Calculated properties

SOGGA run on Mn2PtIn3 in P4/mmm, tetragonal (remark: another spin order may be lower) finished: net moment per formula unit = 5.50 μB
DFT-LDA run on UAu2Sn in R-3m, rhombohedral finished: net moment per formula unit = 0.00 μB
r2SCAN meta-GGA run on RhIrO4 in P21/c, monoclinic finished: net moment per formula unit = 0.00 μB
r2SCAN meta-GGA run on Ba5SbI4 in I4/m, tetragonal finished: net moment per formula unit = 0.00 μB
DFT (PBE) run on Li4OBr2 in I4/mmm finished: net moment per formula unit = 0.00 μB
OFR2 run on HfCr2In in P4/mmm, tetragonal (remark: not the ground state) finished: net moment per formula unit = 4.85 μB
DFT (PBE) run on K2TiBr6 in P21/c, monoclinic finished: net moment per formula unit = 0.00 μB
MS-B86bl run on Cu2FeAlO4 in P-3m1, trigonal (remark: other calculations of this phase find no net moment) finished: net moment per formula unit = 1.00 μB
HSE06 hybrid DFT run on GdIr3Pt2 in Cmmm, orthorhombic (remark: another spin order may be lower) finished: net moment per formula unit = 6.84 μB
DFT (PBE) run on Li2Zn2Ge in I41/amd finished: net moment per formula unit = 0.00 μB
DFT-LDA run on Ag2CoSn in Fm-3m, cubic (remark: another spin order may be lower) finished: net moment per formula unit = 1.55 μB
r2SCAN meta-GGA run on matlockite-type SrBrF in P4/nmm finished: net moment per formula unit = 0.00 μB
r2SCAN meta-GGA run on LaVGe3 in P63/mmc, hexagonal finished: net moment per formula unit = 0.00 μB
vdW-DF3-opt2 run on ZrTe5 in Cmcm, orthorhombic finished: net moment per formula unit = 0.00 μB
HSE06 hybrid DFT run on UAgAl in P63/mmc, hexagonal (remark: another spin order may be lower) finished: net moment per formula unit = 3.09 μB
HISS run on FeRh4 in I4/m, tetragonal (remark: not the ground state) finished: net moment per formula unit = 8.47 μB